Crystal  Space group  Theory  Remark  Result
Sn4SSe7  Cm  PET-OMat-S+D3(BJ) (machine-learned potential)  -  volume of the unit cell 609.5 Å³; number of formula units Z 2
trigonal InPbKBr6  P-31c  r2SCAN+rVV10  -  volume of the unit cell 637.7 Å³; number of formula units Z 2
ScInGa2O6  R3  MACE-MPA-0 (machine-learned potential)  -  volume of the unit cell (hexagonal axes) 338.0 Å³; number of formula units Z 3
MgYCu2  Fm-3m  r2SCAN  -  volume of the unit cell (Z = 4) 289.8 Å³; volume per atom 18.11 Å³
orthorhombic Sn3Ag2Ni2  Amm2  PBEsol  -  volume of the unit cell 259.8 Å³; number of atoms in the cell 14; volume per atom 18.56 Å³
trigonal CrAgRbBr6  P312  r2SCAN+U+rVV10  -  volume of the unit cell (9 atoms) 298.1 Å³
Ba3CaAg2  C2/m  r2SCAN  -  volume of the unit cell (24 atoms) 1049 Å³
WC-type ZrSe  -  LDA  -  volume of the unit cell (Z = 1) 38.06 Å³
hexagonal Ni3Fe2Ca  P6/mmm  PBEsol  -  volume of the unit cell 82.13 Å³; number of atoms in the cell 6
orthorhombic Cu2AuZr  Pmm2  PET-MAD-S 1.6 (machine-learned potential)  doubtful: it relaxed to a cell whose proportions differ from the given one's by over 8%  volume of the unit cell 63.17 Å³; number of formula units Z 1
trigonal AlBN2  P3m1  PBEsol  -  volume of the unit cell 32.84 Å³; number of atoms in the cell 4; volume per atom 8.211 Å³
NdPO4  P21/c  vdW-DF-cx  -  volume of the unit cell (Z = 4) 291.8 Å³; volume per atom 12.16 Å³
monoclinic AgKCl3  C2/m  r2SCAN+rVV10  -  volume of the unit cell (20 atoms) 502.2 Å³
trigonal Pd3Mg2Li3Ge3  P3m1  PBEsol  -  volume of the unit cell (Z = 1) 167.5 Å³
monoclinic Al3CuAg2  Pm  PET-OMat-S (machine-learned potential)  -  volume of the unit cell (6 atoms) 95.03 Å³; volume per atom 15.84 Å³
SrGeO3  R32  MACE-MPA-0+D3(BJ) (machine-learned potential)  -  volume of the unit cell (hexagonal axes) 389.9 Å³; number of formula units Z 6; volume per atom 13.00 Å³
trigonal Au2YAs2  P-3m1  optB88-vdW  -  volume of the unit cell 110.7 Å³; number of formula units Z 1; volume per atom 22.14 Å³
orthorhombic La2PbO4  Cmcm  MACE-MPA-0 (machine-learned potential)  -  volume of the unit cell (Z = 4) 510.8 Å³
HoScO3  Pnma  HSE06  -  volume of the unit cell 241.8 Å³; number of formula units Z 4
triclinic SiO2  P1  HSE06  -  volume of the unit cell 205.6 Å³; number of formula units Z 4
monoclinic Ti4Zr2C3S3  C2/c  r2SCAN  -  volume of the unit cell 649.9 Å³; number of atoms in the cell 48
rhombohedral HfLu4Ge3O14  R-3m  r2SCAN  -  volume of the unit cell (hexagonal axes, Z = 3) 741.2 Å³; volume per atom 11.23 Å³
orthorhombic GaAu  Pnma  PET-MAD-S 1.6 (machine-learned potential)  -  volume of the unit cell 142.3 Å³; number of atoms in the cell 8
Cs2W2O7  P-1  r2SCAN  -  volume of the unit cell 483.6 Å³; number of formula units Z 2
orthorhombic Cu2OF2  Fddd  r2SCAN  -  volume of the unit cell (Z = 8) 584.0 Å³
tetragonal MgSr4O5  I4/mmm  MACE-MPA-0 (machine-learned potential)  -  volume of the unit cell (20 atoms) 327.0 Å³
CsRbAl2As2O7  Imm2  MACE-MPA-0 (machine-learned potential)  -  volume of the unit cell (26 atoms) 494.1 Å³
trigonal PdCl2  P-3  r2SCAN+rVV10  -  volume of the unit cell (Z = 4) 274.7 Å³
ZnGa2SeSTe2  P1  PET-MAD-S 1.6+D3(BJ) (machine-learned potential)  -  volume of the unit cell (Z = 1) 182.1 Å³
tetragonal WTi  P4_2/mmc  EAM (force field)  -  volume of the unit cell (8 atoms) 134.9 Å³
NiMo  Pm-3m  SevenNet-0 (machine-learned potential)  -  volume of the unit cell (Z = 1) 26.87 Å³; volume per atom 13.43 Å³
tetragonal ZrSiO4  P-42_1m  PBE  -  volume of the unit cell (Z = 2) 125.3 Å³